Calculated properties

compound  space group  functional  unit cell volume [Å³]  number of formula units Z
MoBaO3  P4/mmm, tetragonal  r2SCAN+U  67.80  1